Computed values

1. scandium(III) selenide (Sc2Se3) (space group Pnma): DFT (r2SCAN) volume of the unit cell (20 atoms) 426.4 Å³